First-principles data

rev-vdW-DF2 run on rhombohedral Po₃As₂ [R3̄m] finished: E_form = 0.06 eV per atom